First-principles data

ZnBr2 (space group Ibam), temperature: 300 by Boltzmann equation in r2SCAN+rVV10 => direction-averaged lattice thermal conductivity κ_L at room temperature from dispersion-corrected r2SCAN 1.08 W m-1 K-1, average phonon broadening relative to mode frequency at room temperature from the BTE with the r2SCAN functional 5.57 %, off-diagonal share of the lattice thermal conductivity at room temperature from r2SCAN Boltzmann transport 10.69 %
AlGe2Si2As (space group P3m1), temperature: 300 by Boltzmann equation in r2SCAN+rVV10 => direction-averaged lattice thermal conductivity κ_L at room temperature from dispersion-corrected r2SCAN 92.5 W m-1 K-1, lowest directional κ_L at room temperature (r2SCAN, phonon BTE) 82.77 W m-1 K-1, ratio of κ_L in the most conductive direction to that in the least conductive at room temperature (Boltzmann transport, r²SCAN) 1.18, average phonon broadening relative to mode frequency at room temperature from the BTE with the r2SCAN functional 0.19 %, off-diagonal share of the lattice thermal conductivity at room temperature from r2SCAN Boltzmann transport 0.19 %